{"formula": "tetragonal Sr4Ti3O10", "sg": "I4/mmm, No. 139", "case": "point defect K_{Sr}", "xc": "r²SCAN, against HSE06's band edges", "depth of the donor charge transition level from the CBM [eV]": 2.81, "acceptor charge transition level referenced to the VBM [eV]": 0.55, "distance of the deepest charge transition level from the closer band edge [eV]": 0.55, "peak emission energy E_em of the defect [eV]": 2.11, "classical energy barrier to non-radiative capture at the defect [eV]": 1.31}
{"formula": "hexagonal Mg2Ti3O8", "sg": "P6_3mc, No. 186", "case": "point defect Mo_{Ti}", "xc": "r²SCAN, against HSE06's band edges", "depth of the donor charge transition level from the CBM [eV]": 1.32, "distance of the deepest charge transition level from the closer band edge [eV]": 1.64}
{"formula": "monoclinic Ga7BN8", "sg": "Cm, No. 8", "case": "point defect Pb_{Ga}", "xc": "r²SCAN, against HSE06's band edges", "depth of the donor charge transition level from the CBM [eV]": 1.01, "acceptor charge transition level referenced to the VBM [eV]": 2.91, "distance of the deepest charge transition level from the closer band edge [eV]": 1.01}
{"formula": "trigonal BaSr2O3", "sg": "P-3m1, No. 164", "case": "point defect F_{O}", "xc": "a hydrogen-like model (on r²SCAN's band mass)", "remark": "a hydrogen-like estimate", "depth of the donor charge transition level from the CBM [eV]": 0.01, "distance of the deepest charge transition level from the closer band edge [eV]": 0.01}